First-principles data

r²SCAN predicts that FeCoRhPt (space group I4̄m2, tetragonal) has an ε_2 at 3 eV excluding the intraband (Drude) term of 18 and an ε_2 at 5 eV excluding the intraband (Drude) term of 6.4.
r²SCAN predicts that ScCd₃ (space group P6₃/mmc, hexagonal) has a phonon energy ħω below which 50% of the resistivity ρ(77 K) arises of 10 meV.
r²SCAN gives La₈Ir₃PdAu₄ (space group R3̄m, rhombohedral) an electronic density of states N(E_F) with SO coupling of 0.55 per eV per atom.
r²SCAN predicts that cotunnite-type ZrO₂ has a mass density of 6.744 g cm⁻³, a mean distance to the closest neighbouring atom of 2.151 Å, a lattice parameter along the a axis of 5.577 Å, a unit-cell edge length b of 3.350 Å, a lattice parameter c of 6.497 Å and an average distance from Zr to its 9 nearest neighbors of 2.279 Å. Experimentally, ZrO2 (phase not stated) has a density of 5.68 g/cm³ (powder, 298 K).
r²SCAN gives TiPd₈Sn₂ (space group C2/m, monoclinic) an optical dielectric constant (real part, 633 nm) of -7.4 and an absorptive part ε_2 of the complex permittivity for 633 nm light of 33.
r²SCAN predicts that La₂RuAg (space group P4/mmm, tetragonal) has a PDOS(E_F) of lanthanum 5d orbitals per eV per atom of La of 0.71, a PDOS(E_F) of lanthanum 4f orbitals per eV per atom of La of 0.087, a PDOS(E_F) of ruthenium 4d orbitals per eV per atom of Ru of 0.54 and a PDOS(E_F) of silver 4d orbitals per eV per atom of Ag of 0.038.
PBEsol gives CsTmO₂ (space group R3̄m, rhombohedral) a C12 of 62.76 GPa, a C13 of 36.01 GPa, a C33 of 161.9 GPa, a C44 of 25.99 GPa, a maximum atom-resolved spin moment of 1.795 Bohr magnetons and a VRH Poisson's ratio of 0.290.
r²SCAN gives NiGaSn (space group F-43m) an EPC constant λ of 0.34, a proportion of the total e-ph coupling strength λ carried by the three lowest-lying branches of 42 %, a superconducting T_c of 0.00 K, a T_c (anisotropic) of 0.00 K, an electronic heat capacity coefficient renormalised by electron-phonon coupling of 3.0 mJ/(K² mol of formula units) and a N(E_F) for both spins of 0.31 per eV per atom.
HSE06 gives MgLa₂SiO₆ (space group R3̄, rhombohedral) (biaxial ε_∥ = -3.6%, (0001) plane) a calculated minimum direct band gap of 5.134 eV, an E_strained − E_unstrained of 37.64 meV/atom and a half-trace of the in-plane stress tensor (compression negative) of -15.72 GPa.
HSE06 predicts that Al6PAs2Sb3 (space group P3m1) (+1.5% biaxial strain in the (0001) plane) has a calculated minimum direct band gap of 0.895 eV.
r²SCAN gives FeNiP (space group P4/nmm, tetragonal) an optical dielectric constant (real part, 633 nm) of -1.4 and an absorptive part ε_2 of the complex permittivity for 633 nm light of 24.
LDA gives CaSn2Bi2 (space group R-3m) (-1% biaxial strain in the (10-10) plane) a calculated band-gap energy of 0.00 eV.
r²SCAN gives the (101̄0) face of Cs₂NaC₆N₉ (space group P6₃/m, hexagonal) (terminated by N over Cs₂C₂N₂) a γ_surf of 0.14 J m-2.
r²SCAN gives CaNi₃PtB (space group P6/mmm, hexagonal) a plasma frequency of 3.33 eV, a root-mean-square Fermi velocity of 3.86 ×10⁵ m/s, a λ × ρ_0 of 18.4 ×10⁻¹⁶ Ω m², a lowest free-carrier plasma energy of 3.03 eV, a largest principal plasma frequency of 3.85 eV and a ρλ product along the best axis of 13.3 ×10⁻¹⁶ Ω m².
HSE12 predicts that MnRhCoSi (space group F4̄3m, cubic) has a net magnetic moment μ of 1.28 Bohr magnetons per atom.
r²SCAN predicts that CaPd₃ (space group R3̄m, rhombohedral) has a product of resistivity and electron mean free path along the least favourable axis of 26.5 ×10⁻¹⁶ Ω m².